Computed values

Calculations on trigonal Co7PtNi2 in P3m1 with r2SCAN yield a unit cell volume (Z = 1) of 113.5 Å³. With BEEF-vdW, we obtain for tetragonal Ag2LiSbTe4 in I-42m a unit cell volume of 557.9 Å³ and a number of formula units Z of 2. With r2SCAN, we obtain for Zn2Si2P3Sb in C2 a unit cell volume of 332.7 Å³, a number of formula units Z of 2 and a volume per atom of 20.79 Å³. With r2SCAN, we obtain for Mn3Sn2 in Pnma a unit cell volume of 369.2 Å³ and a number of atoms in the cell of 20. With PBE, we obtain for orthorhombic AuCoSe2 in Amm2 (remark: doubtful) a unit cell volume (Z = 6) of 556.3 Å³. With AM05, we obtain for orthorhombic TaCoNiAl5 in Pmm2 a unit cell volume of 109.9 Å³, a number of formula units Z of 1 and a volume per atom of 13.74 Å³. Calculations on monoclinic Li2IrTeSe5 in P21/c with HSE06 yield a unit cell volume of 776.5 Å³, a number of atoms in the cell of 36 and a volume per atom of 21.57 Å³. With r2SCAN, we obtain for trigonal Ni2Zn2Ge in P-3m1 a unit cell volume of 67.20 Å³ and a number of atoms in the cell of 5. With PET-OMat-S (machine-learned potential), we obtain for cubic NiNb in Pm-3m a unit cell volume of 29.27 Å³ and a number of atoms in the cell of 2. With HSE06+D3(BJ), we obtain for MgZnPb2Br8 in C2/m a unit cell volume of 705.6 Å³, a number of formula units Z of 2 and a volume per atom of 29.40 Å³. Calculations on TaSbS2 in P-6m2 with r2SCAN yield a unit cell volume (Z = 1) of 83.48 Å³. Calculations on cubic FeCo2Ga in Fm-3m with r2SCAN yield a unit cell volume of 182.1 Å³ and a number of formula units Z of 4. Calculations on monoclinic GeSi2O6 in C2/c with r2SCAN yield a unit cell volume (36 atoms) of 502.9 Å³. With PET-OMAD-S (machine-learned potential), we obtain for chalcopyrite silver gallium ditelluride a unit cell volume of 480.1 Å³ and a number of formula units Z of 4. Calculations on monoclinic K2PdCdHgCl8 in Cm with HSE06 yield a unit cell volume of 725.4 Å³ and a number of atoms in the cell of 26. With PBEsol, we obtain for vysotskite (palladium monosulfide) in P42/m a unit cell volume of 270.8 Å³ and a number of formula units Z of 8. Calculations on tetragonal Ta5Se4 in I4/m with r2SCAN yield a unit cell volume of 333.5 Å³ and a number of atoms in the cell of 18. Calculations on cubic LiCu in Pm-3m with PBE yield a unit cell volume (2 atoms) of 25.51 Å³. With PBEsol, we obtain for Pd6Au4MgAl in Amm2 a unit cell volume (Z = 2) of 368.5 Å³. With r2SCAN, we obtain for orthorhombic MnFeB4 in Cmmm a unit cell volume of 198.7 Å³, a number of formula units Z of 4 and a volume per atom of 8.280 Å³. Calculations on monoclinic quicksilver in C2/m with optB88-vdW yield a unit cell volume (6 atoms) of 181.9 Å³ and a volume per atom of 30.32 Å³. With r2SCAN, we obtain for NbNF in I41md a unit cell volume of 175.0 Å³, a number of formula units Z of 4 and a volume per atom of 14.58 Å³. Calculations on hexagonal WTeSe in P63mc with r2SCAN+rVV10 yield a unit cell volume (6 atoms) of 137.9 Å³. Calculations on monoclinic V2MoTe6 in C2/m with BEEF-vdW yield a unit cell volume (Z = 2) of 477.2 Å³.